Calculated properties

When CrP₃O₉ in P-6c2 is calculated with r2SCAN+U, the conventional cell volume is 352.3 Å³ and the number of formula units Z is 2.